* Ti4NbMo3C4 (space group R3m), neutral C vacancy (next to 2 Mo, 1 Nb and 3 Ti), 24-atom cell: r²SCAN+SOC electronic density of states near the Fermi level (within about 0.4 eV) 0.714 states/eV per atom
* Ca3Cu2O4Cl2 (space group I4/mmm, tetragonal), -1% biaxial strain parallel to (100): r2SCAN electronic density of states near the Fermi level (within about 0.4 eV) 0.141 states/eV per atom, strain energy per atom 1.464 meV atom⁻¹, mean in-plane normal stress in the tension-positive convention -1.394 GPa
* Ge6Si5C3 (space group Cm), neutral Ge vacancy (site 6 of 6), 28-atom cell: HSE06 electronic density of states near the Fermi level (within about 0.4 eV) 0.055 states/eV per atom
* Ga3B4N4P3 (space group R3m, rhombohedral), pressure: 3 GPa: r²SCAN+rVV10 electronic density of states near the Fermi level (within about 0.4 eV) 0.090 states/eV per atom
* D024 TiPt3 (space group P63/mmc): WC (remark: doubtful: the average over energy may be far from the value at the Fermi level itself, and can even change the other way) electronic density of states near the Fermi level (within about 0.4 eV) 0.567 states/eV per atom
* La2RhGe (space group Amm2, orthorhombic), neutral point defect Rh_{i}, periodic cell with 24 atoms: PBEsol electronic density of states near the Fermi level (within about 0.4 eV) 0.769 states/eV per atom
* Ta4CuTe4Se4 (space group F-43m), neutral Se vacancy, 52-atom cell: HSE06 electronic density of states near the Fermi level (within about 0.4 eV) 0.508 states/eV per atom
* NiZn2O4 (space group Imma, orthorhombic): MS-PBEl (remark: doubtful: the average over energy may be far from the value at the Fermi level itself, and can even change the other way) electronic density of states near the Fermi level (within about 0.4 eV) 0.319 states/eV per atom
* Y2Sn3Sb (space group I41/amd, tetragonal): LDA electronic density of states near the Fermi level (within about 0.4 eV) 0.377 states/eV per atom
* AlB2-type HfB2 (space group P6/mmm): r2SCAN electronic density of states near the Fermi level (within about 0.4 eV) 0.097 states/eV per atom, unscreened plasma energy averaged over polarisation directions 4.829 eV, free-carrier plasma energy in the ab plane 4.909 eV, ħω_p,c 4.665 eV, product of resistivity and electron mean free path, averaged over directions 21.72 10⁻¹⁶ Ω m², basal-plane ρλ 21.04 10⁻¹⁶ Ω m²
* CrRhPd6 (space group P4/mmm, tetragonal), -3% biaxial strain parallel to (110), zero out-of-plane strain: PBEsol electronic density of states near the Fermi level (within about 0.4 eV) 1.357 states/eV per atom, maximum site-projected spin moment 2.519 μB, strain energy per atom 38.40 meV atom⁻¹, mean in-plane normal stress in the tension-positive convention -15.80 GPa
* Sr2Ag3GaAl4 (space group P-4m2): HISS electronic density of states near the Fermi level (within about 0.4 eV) 0.370 states/eV per atom
* HfZrIn (space group P63/mmc, hexagonal): LDA electronic density of states near the Fermi level (within about 0.4 eV) 0.958 states/eV per atom, Zr2In–Hf2In mixing energy (P63/mmc endmembers as reference) 0.721 meV atom⁻¹, highest Γ-point phonon frequency of the simulation cell 178.6 cm⁻¹
* Pd5AuAgIn5 (space group Cm, monoclinic), -0.5% biaxial strain parallel to (100): PBEsol electronic density of states near the Fermi level (within about 0.4 eV) 0.378 states/eV per atom, strain energy per atom 0.698 meV atom⁻¹, mean in-plane normal stress in the tension-positive convention -0.992 GPa
* CoAuCuBi3 (space group P-3m1), -0.8% biaxial strain in the (11-20) plane: r2SCAN electronic density of states near the Fermi level (within about 0.4 eV) 0.598 states/eV per atom, strain energy per atom 1.137 meV atom⁻¹, mean in-plane normal stress in the tension-positive convention -0.967 GPa
* YFe2Ge2 (space group I4/mmm, tetragonal): PBEsol electronic density of states near the Fermi level (within about 0.4 eV) 0.936 states/eV per atom, spin polarisation in the vicinity of the Fermi level -41.84 %, maximum site-projected spin moment 0.684 μB